MnIrSi (Pnma) by r2SCAN -> incompressibility 181 GPa
Y5Pd4Zn (P4/mmm) by r2SCAN -> EFG V_zz (Zn) 1.07 ×10²¹ V/m², EFG asymmetry parameter η at the Zn site 0.00, absolute value of eQV_zz/h at the zinc nucleus 3.17 MHz, highest ν_NQR(Zn) 0.951 MHz
CrAlB (Cmcm) by r2SCAN -> minimum B–B interatomic distance 1.73 Å, nearest-neighbour bond length d(Al–B) 2.19 Å, nearest-neighbour bond length d(Cr–B) 2.20 Å
CaLaPtCu (Amm2), (001) slab, terminated by Ca over Cu by r2SCAN -> E_vac − E_F 2.34 eV
Ba2HgSn (Fm-3m), (321) surface by r²SCAN+rVV10 -> γ_surf 0.64 J m⁻²
C5H10N3O4P (P-1) by r²SCAN+rVV10 -> elastic stiffness C44 8.8 GPa, elastic stiffness C55 12.3 GPa, elastic stiffness C66 5.0 GPa, elastic stiffness C14 4.9 GPa, elastic stiffness C15 3.1 GPa, elastic stiffness C16 1.3 GPa
Y6Rh5In (Immm) by r2SCAN -> reflectance at 450 nm 37 %, reflectance at 550 nm 38 %, reflectance at 633 nm 50 %, reflectance at 650 nm 53 %
V4SiTe8 (F-43m) by PBEsol+DMFT -> largest long-lived d-shell local moment in the paramagnetic state 1.163 μ_B, largest instantaneous d-shell moment m_inst 2.201 μ_B, mass enhancement m*/m 2.572